Sc5TiAs6 [C2/m] | r2SCAN | imaginary part of the interband dielectric function at 3 eV: 13 | imaginary part of the interband dielectric function at 5 eV: 9.1
NiSiSb [P21/c] | r2SCAN | imaginary part of the interband dielectric function at 3 eV: 28 | imaginary part of the interband dielectric function at 5 eV: 10
ScCoNi [Imma] | r2SCAN | imaginary part of the interband dielectric function at 0.5 eV: 58 | imaginary part of the interband dielectric function at 0.75 eV: 64 | imaginary part of the interband dielectric function at 1 eV: 48 | imaginary part of the interband dielectric function at 1.25 eV: 42 | imaginary part of the interband dielectric function at 1.5 eV: 36 | imaginary part of the interband dielectric function at 2 eV: 25
La2Ni4AuSn3 [P-4m2] | r2SCAN | imaginary part of the interband dielectric function at 0.5 eV: 63 | imaginary part of the interband dielectric function at 0.75 eV: 32 | imaginary part of the interband dielectric function at 1 eV: 25 | imaginary part of the interband dielectric function at 1.25 eV: 19 | imaginary part of the interband dielectric function at 1.5 eV: 20 | imaginary part of the interband dielectric function at 2 eV: 14
Sr2Pd5Au12 [R-3m] | r2SCAN | imaginary part of the interband dielectric function at 3 eV: 12 | imaginary part of the interband dielectric function at 5 eV: 4.3
ErTi2Ga4 [I4/mmm] | r2SCAN | imaginary part of the interband dielectric function at 0.5 eV: 56 | imaginary part of the interband dielectric function at 0.75 eV: 42 | imaginary part of the interband dielectric function at 1 eV: 29 | imaginary part of the interband dielectric function at 1.25 eV: 21 | imaginary part of the interband dielectric function at 1.5 eV: 18 | imaginary part of the interband dielectric function at 2 eV: 21
Pd5AgZn4 [P4/mmm] | r2SCAN | imaginary part of the interband dielectric function at 0.5 eV: 28 | imaginary part of the interband dielectric function at 0.75 eV: 18 | imaginary part of the interband dielectric function at 1 eV: 15 | imaginary part of the interband dielectric function at 1.25 eV: 15 | imaginary part of the interband dielectric function at 1.5 eV: 15 | imaginary part of the interband dielectric function at 2 eV: 12
Zr6NiSe2 [P-62m] | r2SCAN | imaginary part of the interband dielectric function at 3 eV: 15 | imaginary part of the interband dielectric function at 5 eV: 8.5
Ti4IrGa [C2/m] | r2SCAN | imaginary part of the interband dielectric function at 0.5 eV: 33 | imaginary part of the interband dielectric function at 0.75 eV: 39 | imaginary part of the interband dielectric function at 1 eV: 41 | imaginary part of the interband dielectric function at 1.25 eV: 38 | imaginary part of the interband dielectric function at 1.5 eV: 36 | imaginary part of the interband dielectric function at 2 eV: 28
Ni6Zn2Al [P-62m] | r2SCAN | imaginary part of the interband dielectric function at 3 eV: 7.3 | imaginary part of the interband dielectric function at 5 eV: 9.5
Sr2Pd2In [Fdd2] | r2SCAN | imaginary part of the interband dielectric function at 3 eV: 6.4 | imaginary part of the interband dielectric function at 5 eV: 3.9
YNiAs2 [P4/nmm] | r2SCAN | imaginary part of the interband dielectric function at 3 eV: 11 | imaginary part of the interband dielectric function at 5 eV: 7.2
PuS2 [P4/nmm] | r2SCAN | imaginary part of the interband dielectric function at 0.5 eV: 20 | imaginary part of the interband dielectric function at 0.75 eV: 14 | imaginary part of the interband dielectric function at 1 eV: 12 | imaginary part of the interband dielectric function at 1.25 eV: 9.9 | imaginary part of the interband dielectric function at 1.5 eV: 9.6 | imaginary part of the interband dielectric function at 2 eV: 5.3
BaRhGa4 [Pmma] | r2SCAN | imaginary part of the interband dielectric function at 0.5 eV: 38 | imaginary part of the interband dielectric function at 0.75 eV: 31 | imaginary part of the interband dielectric function at 1 eV: 28 | imaginary part of the interband dielectric function at 1.25 eV: 25 | imaginary part of the interband dielectric function at 1.5 eV: 19 | imaginary part of the interband dielectric function at 2 eV: 18
ScZrNi2Sb2 [I-42d] | r2SCAN | imaginary part of the interband dielectric function at 0.5 eV: 3.1 | imaginary part of the interband dielectric function at 0.75 eV: 1.2 | imaginary part of the interband dielectric function at 1 eV: 1.1 | imaginary part of the interband dielectric function at 1.25 eV: 1.6 | imaginary part of the interband dielectric function at 1.5 eV: 3.0 | imaginary part of the interband dielectric function at 2 eV: 11
ZrZn2 [P6/mmm] | r2SCAN | imaginary part of the interband dielectric function at 0.5 eV: 15 | imaginary part of the interband dielectric function at 0.75 eV: 17 | imaginary part of the interband dielectric function at 1 eV: 22 | imaginary part of the interband dielectric function at 1.25 eV: 20 | imaginary part of the interband dielectric function at 1.5 eV: 22 | imaginary part of the interband dielectric function at 2 eV: 14
Pd5Pt2Au5 [C2/m] | r2SCAN | imaginary part of the interband dielectric function at 0.5 eV: 72 | imaginary part of the interband dielectric function at 0.75 eV: 53 | imaginary part of the interband dielectric function at 1 eV: 38 | imaginary part of the interband dielectric function at 1.25 eV: 29 | imaginary part of the interband dielectric function at 1.5 eV: 24 | imaginary part of the interband dielectric function at 2 eV: 17
Ti5TaSn2 [P-4m2] | r2SCAN | imaginary part of the interband dielectric function at 0.5 eV: 57 | imaginary part of the interband dielectric function at 0.75 eV: 45 | imaginary part of the interband dielectric function at 1 eV: 40 | imaginary part of the interband dielectric function at 1.25 eV: 32 | imaginary part of the interband dielectric function at 1.5 eV: 30 | imaginary part of the interband dielectric function at 2 eV: 22
Ti4C2O [C2/m] | r2SCAN | imaginary part of the interband dielectric function at 0.5 eV: 38 | imaginary part of the interband dielectric function at 0.75 eV: 29 | imaginary part of the interband dielectric function at 1 eV: 25 | imaginary part of the interband dielectric function at 1.25 eV: 28 | imaginary part of the interband dielectric function at 1.5 eV: 26 | imaginary part of the interband dielectric function at 2 eV: 18
La2IrCl [R-3m] | r²SCAN+rVV10 | imaginary part of the interband dielectric function at 0.5 eV: 37 | imaginary part of the interband dielectric function at 0.75 eV: 25 | imaginary part of the interband dielectric function at 1 eV: 12 | imaginary part of the interband dielectric function at 1.25 eV: 6.9 | imaginary part of the interband dielectric function at 1.5 eV: 5.7 | imaginary part of the interband dielectric function at 2 eV: 5.3
ordered LaNi2Sb1.5P0.5 [P-4m2] | r2SCAN | imaginary part of the interband dielectric function at 0.5 eV: 60 | imaginary part of the interband dielectric function at 0.75 eV: 43 | imaginary part of the interband dielectric function at 1 eV: 27 | imaginary part of the interband dielectric function at 1.25 eV: 19 | imaginary part of the interband dielectric function at 1.5 eV: 17 | imaginary part of the interband dielectric function at 2 eV: 17
Ba2CuSb3 [Fmmm] | r²SCAN+rVV10 | imaginary part of the interband dielectric function at 3 eV: 9.1 | imaginary part of the interband dielectric function at 5 eV: 6.7
LuNiPb [P-62m] | r2SCAN | imaginary part of the interband dielectric function at 3 eV: 22 | imaginary part of the interband dielectric function at 5 eV: 7.9
Ca2Rh3PdSn4 [P-4m2] | r2SCAN | imaginary part of the interband dielectric function at 3 eV: 6.7 | imaginary part of the interband dielectric function at 5 eV: 6.1